Simulation summary

## Cd(0001) on TiO2-ended BaTiO3(001) (cubic perovskite structure)
r²SCAN+rVV10 results
remark: this method failed a lab check: a work of adhesion's change between two substrates
W$_{sep}$: 0.72 J/m²
W$_{ad}$ (capped at 2γ_metal): 0.72 J/m²
equilibrium contact angle: 55 degrees

## MgGa$_2$HfO$_6$ in R3, no. 146
DFT (PBEsol) results
minimum optical phonon frequency ω$_{min}$ at the Γ point (imaginary modes negative): 140.2 cm-1
orientationally averaged electronic relative permittivity ε$_r$,∞: 4.314
n$_{avg}$ (long-wavelength limit, mean over directions): 2.077
optical anisotropy Δn (n$_e$ − n$_o$): -0.050

## Y$_2$NiGe$_6$ in Pm, no. 6, Hf$_{\mathrm{Y}}$ (10-fold site), 1 out of 8
vdW-DF3-opt2 results
DOS within ~0.4 eV of E$_F$: 0.275 states/eV per atom

## BaAg$_4$Sb$_2$ in P4$_2$/mnm, no. 136, (100) facet, 8.5 Å thick
DFT (r2SCAN) results
electron work function: 4.1 eV

## Nb$_2$Br$_8$Cl in P$\bar{1}$, no. 2
r²SCAN+rVV10 results
V$_{zz}$ at the Nb nucleus: -5.66 ×10²¹ V/m²
asymmetry parameter of the electric field gradient at Nb: 0.41
Nb NQCC (absolute value): 43.8 MHz
highest zero-field quadrupole resonance frequency of the Nb nuclei: 7.19 MHz
V$_{zz}$ at the Cl nucleus: 14.5 ×10²¹ V/m²
asymmetry parameter of the electric field gradient at Cl: 0.60

## Na$_2$BeSiSe$_4$ in I$\bar{4}$, no. 82
hybrid DFT (HSE06) results
computed electronic band gap: 3.7 eV

## MnPoI$_6$ in P$\bar{3}$1m, no. 162
hybrid DFT (HSE06) results
max. abs. magnetic moment per Mn atom (within atomic spheres): 4.63 Bohr magnetons

## AlCrO$_2$Cl$_2$ in Pmm2, no. 25
DD-RSH-CAM results
magnetic moment per atom: 0.5 μ_B/atom

## BiIn$_3$Te$_3$ in Cm, no. 8, (010) facet
r²SCAN+rVV10 results
specific surface energy: 0.4 J/m²

## CdI2-type hafnium disulfide, substitutional vanadium on the Hf site, growth conditions most conducive to defect formation
r²SCAN+rVV10 with HSE06 band edges results
formation energy E$_f$ of the defect with charge +1 for a Fermi level at the top of the valence band: 0.54 eV
formation energy E$_f$ of the defect with charge -1 for a Fermi level at the top of the valence band: 1.52 eV
formation energy E$_f$ of the defect with charge -2 for a Fermi level at the top of the valence band: 3.04 eV

## C$_8$H$_6$Br$_2$Cu$_2$N$_4$ in P2$_1$/c, no. 14
r²SCAN+rVV10 results
distance to the convex hull: 294 meV atom⁻¹
E$_{coh}$: 4.80 eV/atom
crystal density: 2.74 g cm⁻³

## La$_3$CuGeS$_7$ in P6$_3$, no. 173, Ge$_{\mathrm{La}}$
r²SCAN with HSE06 band edges results
number of unpaired electrons (q = +1): 0.00
number of unpaired electrons (q = 0): 1
number of unpaired electrons (q = -1): 0.00

## thallium silver uranium chloride TlAg2UCl8 in P-1, #2
r²SCAN+U results
minimum Ag–Cl interatomic distance: 2.49 angstrom
minimum U–Cl interatomic distance: 2.52 angstrom
minimum Tl–Cl interatomic distance: 3.11 angstrom

## Cd$_2$As$_3$I in C2/c, no. 15
HSE06 + SOC results
undoped thermopower S at 900 K with relaxation time inversely proportional to the DOS: -766 μV/K

## VSbF5 in C2/c
r²SCAN+U results
DOS effective mass m$_d$* of the conduction band: 3.8 m_e
N$_c$ at 300 K: 1.9e+20 cm⁻³
energy offset of the next same-spin conduction band: 0.67 eV
density of states effective mass of holes: 41 m_e
valence band effective density of states N$_v$ at 300 K: 6.5e+21 cm⁻³
separation of the two highest valence bands in the VBM spin channel: 0.18 eV

## LaPd$_8$P$_2$ in C2/m, no. 12
DFT (r2SCAN) results
bulk modulus B: 150 GPa

## K$_2$Se$_2$O$_5$ in P1, no. 1
DFT (r2SCAN) results
distance to the convex hull: 39 meV atom⁻¹
E$_{coh}$: 3.66 eV/atom
crystal density: 2.82 g cm⁻³

## CaMgGeO4 in Pnma, holes
HSE06 + SOC results
S (900 K, doping 1e+18 cm⁻³): 843 μV/K
S (900 K, doping 1e+19 cm⁻³): 645 μV/K
S (900 K, doping 1e+20 cm⁻³): 447 μV/K
S (900 K, doping 1e+21 cm⁻³): 250 μV/K

## D019 Fe3Ge in P63/mmc, +2.4% uniaxial strain along [0001], other dimensions held
DFT (r2SCAN) results
magnetic moment per atom: 1.9 μ_B/atom
measured: unstrained Fe3Ge (Ni3Sn type, P63/mmc): saturation moment per atom = 1.43 μB

## VSeS in R$\bar{3}$m, no. 166
r²SCAN+rVV10 results
unscreened Drude plasma energy: 1.41 eV
smallest principal Drude plasma energy ħω_p: 0.25 eV
first (lowest) plasmon energy: 7.25 eV
solar absorptance of an opaque sample: 57 %
visible light transmittance of a 10 nm film: 39 %
width of the energy range where the principal components of Re ε differ in sign: 0.00 eV

## Ga$_{29.6}$Al$_{10.4}$O$_{60}$ glass
r²SCAN+rVV10 results
remark: a learned potential made the glass
volumetric mass density: 4.82 g cm⁻³

## Sr2ZnN2 in I4/mmm
DFT (r2SCAN) results
high-frequency dielectric constant: 5.61
ionic dielectric constant: 9.77
refractive index n: 2.37
birefringence δ: 0.448
below-gap reflectance: 0.165
α$_{el}$: 13.7 Å³ per formula unit

## La$_5$Y$_7$ in C2/m, no. 12
DFT (r2SCAN) results
density of states at the Fermi energy: 1.08 per eV per atom

## Ba2Cu2HfSe5 in C2/m
MACE-MPA-0 (machine-learned potential) results
bulk modulus B: 45 GPa